Computed values

crystal  symmetry  method  result
GdGe2Ir2  I4/mmm  r2SCAN meta-GGA  conventional cell volume (Z = 2) 177.0 Å³; volume per atom 17.70 Å³
CuLuO2  P63/mmc  r2SCAN meta-GGA  conventional cell volume (8 atoms) 115.7 Å³
YPtGe3  I4mm  DFT-LDA  conventional cell volume 186.6 Å³; number of formula units Z 2
AlOZr3  Pm-3m  r2SCAN meta-GGA  conventional cell volume 87.35 Å³; number of formula units Z 1
fluorite O2Ti  -  DFT (PBE)  conventional cell volume (12 atoms) 113.2 Å³; volume per atom 9.430 Å³
GaHSnSr  P3m1  r²SCAN+rVV10  conventional cell volume 86.88 Å³; number of atoms in the cell 4; volume per atom 21.72 Å³
Au4TiZn3  P4/mmm  N12  conventional cell volume (8 atoms) 127.4 Å³
In2N4ScY  P1  DFT-LDA  conventional cell volume (Z = 2) 198.8 Å³
Zn3Mo2O9  P21/m  r2SCAN meta-GGA  conventional cell volume (Z = 2) 409.6 Å³
AlAs4GaIn2  P3m1  GFN1-xTB (tight binding)  conventional cell volume 197.7 Å³; number of formula units Z 1; volume per atom 24.71 Å³
As3Ge4Ru3  R-3m  r2SCAN meta-GGA  conventional cell volume (hexagonal axes) 975.6 Å³; number of atoms in the cell 60
FMnO4S  C2/c  r²SCAN+U  conventional cell volume 664.7 Å³; number of formula units Z 8; volume per atom 11.87 Å³